Simulation summary

Compound	Space group	experiment	Theory	Result
rhombohedral Ag3As2Na2Rb	R-3m	-	r²SCAN+rVV10 shifted to the HSE06 gap	static refractive index n(0) 3.18; ion-clamped dielectric constant 10.1; refractive index at a wavelength of 589 nm 3.70; long-wavelength birefringence 0.254; birefringence value (Δn) at λ = 589 nm 0.169; direct absorption onset at α = 1 μm⁻¹ 1.05 eV
rhombohedral Cr2NiO6Ti	R3	-	r²SCAN+U shifted to the HSE06 gap	static refractive index n(0) 2.27; ion-clamped dielectric constant 5.15; refractive index at a wavelength of 589 nm 2.35; long-wavelength birefringence 0.029; birefringence value (Δn) at λ = 589 nm 0.029; Abbe number 20
trigonal O6SbSrTe	P-31c	-	r²SCAN shifted to the HSE06 gap	static refractive index n(0) 2.26; ion-clamped dielectric constant 5.09; refractive index at a wavelength of 589 nm 1.73; long-wavelength birefringence 0.637; birefringence value (Δn) at λ = 589 nm 0.456; direct absorption onset at α = 1 μm⁻¹ 1.23 eV
BaCuInS3	Cmcm	-	r²SCAN shifted to the HSE06 gap	static refractive index n(0) 2.60; ion-clamped dielectric constant 6.75; refractive index at a wavelength of 589 nm 2.78; long-wavelength birefringence 0.069; birefringence value (Δn) at λ = 589 nm 0.268; direct absorption onset at α = 1 μm⁻¹ 1.58 eV
YNpO4(OH)2	P-1	-	r²SCAN shifted to the HSE06 gap	static refractive index n(0) 1.97; ion-clamped dielectric constant 3.87; refractive index at a wavelength of 589 nm 2.03; long-wavelength birefringence 0.281; birefringence value (Δn) at λ = 589 nm 0.306; Abbe number 22
Na4Be3O5	C2/c	-	r²SCAN shifted to the HSE06 gap	static refractive index n(0) 1.56; ion-clamped dielectric constant 2.42; refractive index at a wavelength of 589 nm 1.57; long-wavelength birefringence 0.009; birefringence value (Δn) at λ = 589 nm 0.010; Abbe number 47
rhombohedral Ag3CuF6	R-3	-	r²SCAN shifted to the HSE06 gap	static refractive index n(0) 2.39; ion-clamped dielectric constant 5.70; refractive index at a wavelength of 589 nm 1.51; long-wavelength birefringence 0.074; birefringence value (Δn) at λ = 589 nm 0.382; direct absorption onset at α = 1 μm⁻¹ 1.69 eV
trigonal CaCl2H2O2Sr	P3m1	-	r²SCAN shifted to the HSE06 gap	static refractive index n(0) 1.65; ion-clamped dielectric constant 2.73; refractive index at a wavelength of 589 nm 1.67; long-wavelength birefringence 0.006; birefringence value (Δn) at λ = 589 nm 0.008; Abbe number 52
monoclinic K2S3Tl2	C2/m	-	r²SCAN+rVV10 shifted to the HSE06 gap	static refractive index n(0) 3.09; ion-clamped dielectric constant 9.53; long-wavelength birefringence 2.214; birefringence value (Δn) at λ = 589 nm 0.415; direct absorption onset at α = 1 μm⁻¹ 1.23 eV; calculated absorption edge offset above Eg 0.21 eV
tetragonal AlGeRe	I4mm	-	r²SCAN shifted to the HSE06 gap+SOC	static refractive index n(0) 4.28; ion-clamped dielectric constant 18.3; refractive index at a wavelength of 589 nm 4.68; long-wavelength birefringence 0.178; birefringence value (Δn) at λ = 589 nm 0.809; direct absorption onset at α = 1 μm⁻¹ 0.91 eV
monoclinic EuI4Sn	C2/m	-	r²SCAN+rVV10 shifted to the HSE06 gap	static refractive index n(0) 2.13; ion-clamped dielectric constant 4.55; refractive index at a wavelength of 589 nm 2.23; long-wavelength birefringence 0.072; birefringence value (Δn) at λ = 589 nm 0.098; direct absorption onset at α = 1 μm⁻¹ 3.08 eV
orthorhombic Na4O7P2	P2_12_12_1	refractive index = 1.496 (single crystal, at 589 nm, greatest principal value)	r²SCAN shifted to the HSE06 gap	static refractive index n(0) 1.50; ion-clamped dielectric constant 2.25; refractive index at a wavelength of 589 nm 1.51; long-wavelength birefringence 0.008; birefringence value (Δn) at λ = 589 nm 0.008; Abbe number 76